HfNb2Sn in P4/mmm by r²SCAN => volume of the unit cell 78.20 Å³, number of atoms in the cell 4, volume per atom 19.55 Å³
nevskite (BiSe) in P-3m1 by r²SCAN => volume of the unit cell (12 atoms) 375.1 Å³
cubic CaInMgSc in F-43m by r2SCAN+rVV10 => volume of the unit cell 401.4 Å³, number of formula units Z 4
tetragonal NiSi₂Zr₆ in I4/m by r²SCAN => volume of the unit cell 689.4 Å³, number of formula units Z 4
tetragonal AlMn₂Zn in P4/mmm by PET-OMat-S (machine-learned potential) => volume of the unit cell (Z = 1) 52.87 Å³
cubic GdMgPd₂ in Fm-3m by r²SCAN => volume of the unit cell 309.1 Å³, number of formula units Z 4
hexagonal AuLiTe in P6₃mc by HSE06 => volume of the unit cell (Z = 2) 133.0 Å³
Y2Zr2O7 in Amm2 by r²SCAN => volume of the unit cell (22 atoms) 281.2 Å³
orthorhombic CaF₄Mg in Cmc2₁ by PBE => volume of the unit cell (Z = 4) 310.4 Å³, volume per atom 12.93 Å³
rhombohedral CaCrLa₂O₆ in R-3 by PBEsol+U => volume of the unit cell (hexagonal axes) 389.8 Å³, number of formula units Z 3
rhombohedral LuSbSnTe₄ in R3m by rVV10 => volume of the unit cell (hexagonal axes) 708.6 Å³, number of atoms in the cell 21
YInS3 in Pnma by r²SCAN => volume of the unit cell 442.5 Å³, number of formula units Z 4
tetragonal BCuSSe in P-4 by PBEsol => volume of the unit cell 242.4 Å³, number of atoms in the cell 16
cubic Ta (elemental tantalum) in Fm-3m by PBEsol => volume of the unit cell 72.95 Å³, number of atoms in the cell 4, volume per atom 18.24 Å³
rhombohedral CoFe₄Sn₂ in R-3m by PBEsol => volume of the unit cell (hexagonal axes) 281.6 Å³, number of atoms in the cell 21
orthorhombic IrNb₅Ta₆ in Immm by r²SCAN => volume of the unit cell (24 atoms) 421.2 Å³
cubic In₂La₆N in Fm-3m by MACE-MPA-0 (machine-learned potential) => volume of the unit cell 1069 Å³, number of atoms in the cell 36, volume per atom 29.70 Å³
monoclinic Hg₂STe in Cm by r²SCAN (remark: doubtful) => volume of the unit cell 733.9 Å³, number of formula units Z 6
trigonal Nb₂N (niobium subnitride) in P-3m1 by LDA => volume of the unit cell 39.77 Å³, number of atoms in the cell 3
Pt5InSi in P4/mmm by PBE => volume of the unit cell (7 atoms) 114.0 Å³, volume per atom 16.29 Å³
monoclinic Al₂C₄TaTi in C2/m by PET-OMat-S (machine-learned potential) => volume of the unit cell (Z = 2) 165.0 Å³, volume per atom 10.32 Å³
cubic BiCl₆K₂Rb in Fm-3m by PBEsol => volume of the unit cell 1476 Å³, number of formula units Z 4, volume per atom 36.90 Å³
Ba2TeSe2 in I4/mmm by LDA => volume of the unit cell 324.0 Å³, number of formula units Z 2
Pd4Sn3Si in R3 by PBE => volume of the unit cell (hexagonal axes) 441.7 Å³, number of formula units Z 3
monoclinic BaGaN in Cm by r²SCAN => volume of the unit cell (Z = 4) 288.0 Å³, volume per atom 24.00 Å³
cubic GeO₃Zr in Pm-3m by r²SCAN => volume of the unit cell 69.33 Å³, number of atoms in the cell 5
orthorhombic Be₃SeTe₃Zn in Pmm2 by PET-MAD-S 1.6 (machine-learned potential) => volume of the unit cell (Z = 1) 180.4 Å³, volume per atom 22.55 Å³
tetragonal tungstia in P4/ncc by PBE => volume of the unit cell (Z = 4) 226.2 Å³, volume per atom 14.14 Å³
orthorhombic GeSi₂ in Cmc2₁ by HSE06 => volume of the unit cell 502.6 Å³, number of formula units Z 8
CaMgTl2Cl6 in R-3 by MACE-MPA-0 (machine-learned potential) => volume of the unit cell (hexagonal axes, 30 atoms) 839.8 Å³
monoclinic Cd₂MgO₆Zn₃ in Cm by SevenNet-l3i5 (machine-learned potential) => volume of the unit cell (Z = 2) 330.7 Å³, volume per atom 13.78 Å³
TaRuRhAl in P4mm by PBEsol => volume of the unit cell 57.46 Å³, number of formula units Z 1